Computed values

r²SCAN+rVV10 predicts that Na3IrCl7 (Cm) has a volume of the conventional unit cell of 593.6 Å³ and a number of formula units Z of 2.
BLYP predicts that MgCdZn2Se4 (I-42m) has a unit-cell volume of 429.2 Å³ and a number of formula units Z of 2.
r²SCAN+U gives Ni37Os2O40 (P-1) a conventional cell volume (Z = 1) of 737.9 Å³.
r²SCAN+U gives SrLa3Mn3CrO12 (R3) a unit cell volume (hexagonal axes) of 703.8 Å³ and a number of formula units Z of 3.
PET-OMAD-S (machine-learned potential) gives CuSc2AsS2 (I-4m2) a volume of the conventional unit cell (Z = 2) of 268.9 Å³.
MACE-MPA-0 (machine-learned potential) gives DyNiSb (F-43m) a conventional cell volume (12 atoms) of 257.6 Å³.
MACE-MPA-0+D3(BJ) (machine-learned potential) gives KScHf2O6 (Amm2) a conventional cell volume of 276.2 Å³, a number of formula units Z of 2 and a volume per atom of 13.81 Å³.
GFN1-xTB (tight binding) predicts that 1T-ZrSe2 (remark: doubtful: it relaxed to a cell whose proportions differ from the given one's by over 8%) has a cell volume V of 73.35 Å³ and a number of formula units Z of 1.